S2 Sb3 Sc1 Se4 [Pm, no. 6] by r2SCAN+D3(BJ) -> mean interatomic distance between sulfur and its 6 nearest neighbouring atoms 2.892 angstrom